- LiNbO3-type ZnGeO3 in R3c: the Bethe-Salpeter equation (on r2SCAN's bands) BSE binding energy of the lowest singlet exciton 0.199 eV, energy of the lowest singlet exciton relative to the lowest triplet 16.0 meV, energy difference ΔE between the first non-dark singlet state and the lowest singlet state 0.000 meV
- Sc2Mg3In in Fmmm: r2SCAN meta-GGA Sc 3d partial density of states at the Fermi level per eV per Sc atom 1.32, In 5s partial density of states at the Fermi level per eV per In atom 0.012, In 5p partial density of states at the Fermi level per eV per In atom 0.42
- rhombohedral rubidium bismuth sulfide (RbBiS2) in No. 166, free holes: HSE06 + SOC absolute Seebeck coefficient S(T = 600 K) at doping level N = 1e+18 cm⁻³ 824 uV/K, absolute Seebeck coefficient S(T = 600 K) at doping level N = 1e+19 cm⁻³ 625 uV/K, absolute Seebeck coefficient S(T = 600 K) at doping level N = 1e+20 cm⁻³ 427 uV/K, absolute Seebeck coefficient S(T = 600 K) at doping level N = 1e+21 cm⁻³ 228 uV/K
- tetragonal tantalum iridium indium antimonide (Ta2Ir2InSb) in No. 122: r2SCAN meta-GGA formation energy from the elements -0.56 eV per atom
- Ba4ZnPu3O12 in P-1: r2SCAN shifted to the HSE06 gap index of refraction at 589 nm along a principal axis tilted 53° from b 2.12, n at 589 nm along the indicatrix axis 46° from the crystallographic c axis 2.30, real part of the refractive index at 589 nm with the electric field 44° off the a axis 2.32
- tetragonal Y3NbPd12 intermetallic in No. 123: r2SCAN meta-GGA average volume of yttrium atoms by Bader partitioning 13.1 Å3, average volume of niobium atoms by Bader partitioning 12.9 Å3, average volume of palladium atoms by Bader partitioning 17.8 Å3
- trigonal cesium lithium cerium chloride (CsLiCeCl6) in No. 163: HSE06 hybrid DFT theoretical electronic band gap 3.29 eV
- K4CaNp3O12 in Im-3m, at 300 K: r2SCAN meta-GGA phonon frequency at 50% of cumulative κ_lat (grain size 100 nm) 80 1/cm, phonon frequency at 90% of cumulative κ_lat (grain size 100 nm) 415 1/cm
- (ZrO2)0.599(HfO2)0.246(La2O3)0.07(SiO2)0.086 glass: r2SCAN+rVV10 (remark: a learned potential made the glass) specific mass 6.23 g/cm³
- NiAs-type MgTe in P63/mmc: r2SCAN meta-GGA reciprocal of the direction-averaged inverse hole effective mass 0.347 mₑ
- ZnAl2O4 spinel in No. 227, based on the r2SCAN crystal structure: RPA bulk modulus B 214 GPa [experiment: bulk modulus = 208.5 GPa (gahnite, adiabatic, Brillouin scattering)]
- rhombohedral gallium telluride (Ga7Te10) in No. 155: r2SCAN and r2SCAN+rVV10 highest infrared-active longitudinal optical mode frequency 246 1/cm